Simulation summary

formula; symmetry; system; method; result
Ca4Cu8GaGeAs6; I-42m; -; HSE03; average volume per atom 17.8 Å3/atom
tantalum molybdenum boride (Ta3Mo2B2); Cmmm; -; DFT (r2SCAN); K0 269 GPa
strontium scandium titanium oxide (SrSc2TiO6); P-3m1; -; hybrid DFT (HSE06); calculated min. direct gap 3.469 eV
C4H3N5; P21/c; -; r2SCAN+rVV10; "E_hull 354 meV/atom; cohesive energy 4.95 eV atom⁻¹; density 1.68 g/cc"
thortveitite-type Cd2O7V2; -; conduction electrons; r2SCAN with spin–orbit coupling; "maximum power factor divided by relaxation time at 300 K 12 ×10¹⁰ W/(m K² s); maximum power factor divided by relaxation time at 600 K 27 ×10¹⁰ W/(m K² s); maximum power factor divided by relaxation time at 900 K 32 ×10¹⁰ W/(m K² s)"
EuZn5 intermetallic; P6/mmm; -; DFT (r2SCAN); "Eu 5d projected DOS at the Fermi level (states/eV per Eu atom) 0.61; Eu 4f projected DOS at the Fermi level (states/eV per Eu atom) 0.89; Zn 3d projected DOS at the Fermi level (states/eV per Zn atom) 0.006"
Pm-3m Ca3PN(110) on P42/mnm SnO2(100); -; -; r2SCAN+rVV10; "ideal work of separation (W_sep) 1.32 J m⁻²; shortest interatomic distance across the interface 2.38 angstrom"
BSCl; P21/m; -; HSE06+D3; mean first-shell distance at the Cl site 1.757 angstrom